formula, space group, theory, result
Fe3Co2Ni, P4/mmm, MEAM (force field), volume of the conventional unit cell (Z = 1) 69.66 Å³
SnZn3TeSe3, Pm, PBEsol, unit cell volume (8 atoms) 205.5 Å³
CaLaInSn, Amm2, PBEsol, volume of the unit cell (Z = 2) 244.3 Å³; volume per atom 30.54 Å³
CuAu-ordered In0.5Ga0.5Sb, P-4m2, r²SCAN+rVV10+SOC, unit cell volume (4 atoms) 126.0 Å³; volume per atom 31.50 Å³
Mg2HfTe4, Cmmm, r²SCAN+rVV10, volume of the unit cell (Z = 2) 406.4 Å³
TiMo2NbC4, Pmm2, r²SCAN+SOC, unit-cell volume 83.95 Å³; number of atoms in the cell 8
WMoP2As2, Cm, MACE-MPA-0 (machine-learned potential), unit cell volume 190.6 Å³; number of formula units Z 2
rock-salt sodium bromide, Fm-3m, PBE, unit cell volume (8 atoms) 221.2 Å³
KNa2SbO4, I-42m, PET-OMAD-S (machine-learned potential), conventional cell volume (16 atoms) 263.1 Å³; volume per atom 16.44 Å³
NbWSSe3, P3m1, optB88-vdW, unit cell volume (Z = 2) 257.2 Å³
CoNiAsI, P3m1, rev-vdW-DF2, unit cell volume (4 atoms) 81.41 Å³
V7Ni, Im-3m, PET-OMat-S (machine-learned potential), unit cell volume (16 atoms) 208.8 Å³
LiCuO, I4/mmm, PBEsol, unit cell volume 266.2 Å³; number of atoms in the cell 24; volume per atom 11.09 Å³
SnPt2S2Se4, C2/m, rVV10, cell volume 405.1 Å³; number of formula units Z 2
Nb2CN, C2/m, PET-OMat-S (machine-learned potential), volume of the conventional unit cell (24 atoms) 271.8 Å³
Rb2NiCl5, I4mm, r2SCAN, volume of the unit cell (16 atoms) 472.8 Å³; volume per atom 29.55 Å³
Cu2CdGeTeSe3, Cm, r²SCAN+rVV10, unit cell volume 384.6 Å³; number of formula units Z 2
normal spinel magnesium orthostannate, -, PET-OMat-S (machine-learned potential), conventional cell volume (Z = 8) 652.0 Å³
TiVSi, P4/nmm, r2SCAN, cell volume (Z = 2) 86.15 Å³
Sc3Ti3C4, P-3m1, r2SCAN, volume of the unit cell (40 atoms) 553.6 Å³; volume per atom 13.84 Å³
K3BiNp2Se6, C2/m, r²SCAN+rVV10, unit cell volume 726.2 Å³; number of atoms in the cell 24; volume per atom 30.26 Å³
Cs2RbLuF6, Fm-3m, r2SCAN, unit cell volume 877.6 Å³; number of atoms in the cell 40; volume per atom 21.94 Å³
PtWSe4, P2/m, optB88-vdW, conventional cell volume 136.4 Å³; number of formula units Z 1
Sc2InAlO6, R3, r2SCAN, unit cell volume (hexagonal axes) 331.9 Å³; number of formula units Z 3